With r²SCAN+rVV10 with HSE06 band edges, we obtain for gold(111) bonded to calcium fluoride (110) an electron barrier of 5.59 eV.
Calculations on CaO4Y (Cm) with r²SCAN and HSE06 yield an elastic constant (C46) of 10.1 GPa.
Calculations on Sn on the Cu site in Cu2HgIn2S5 (Cm) with the study of a defect (r²SCAN, along one configuration coordinate) yield a width of the defect's emission band at half its height, at 300 K of 0.28 eV and a defect's Huang-Rhys factor of 12.3.
With r²SCAN+rVV10, we obtain for hexagonal phosphoric anhydride (R3c) a hole mass (in the ab plane) of 36 m_e and a hole mass (along c) of 46 m_e.
Calculations on BiO2 (dibismuth tetroxide) (P42/mnm) with r2SCAN yield a net magnetic moment of 0.00 μB/atom.
With r²SCAN with HSE06 band edges, we obtain for MgSi on amorphous HfO2 (remark: a learned potential made the glass; doubtful) a hole barrier of 4.43 eV.
With r2SCAN, we obtain for Al on the Ge site (site 1 of 5) in ordered Sn0.375Ge0.3125Si0.3125 (P3m1) (on 1 of 15 sublattice sites) a lattice constant a of 4.185 Å, a lattice constant c of 27.72 Å, a mean distance from the doped site to its 4 nearest neighbours of 2.569 Å and a change in volume per atom of 0.099 %.
With r2SCAN, we obtain for BaPd4In6 (P-6m2) a nearest neighbours (Pd–In) of 2.75 Å and a nearest neighbours (Ba–In) of 3.51 Å.
Calculations on Ge2K3LaO7 (P63/mmc) with r2SCAN yield an energy above hull of 8 meV/atom, a cohesive energy of 4.92 eV/atom and a density of 3.50 g/cm³.
With r²SCAN, without spin-orbit coupling, over all directions, we obtain for chalcopyrite copper gallium ditelluride a mean electron effective mass of 0.09 m_e.
Calculations on Se6Sn3Te (P21/m) with r²SCAN+rVV10 yield a states at the Fermi level of 0.009 per eV per atom.
Calculations on Sr3NF3 (Pm-3m) with r2SCAN yield a mean Bader basin volume (Sr) of 18.0 Å³, a mean Bader basin volume (N) of 21.8 Å³ and a mean Bader basin volume (F) of 19.1 Å³.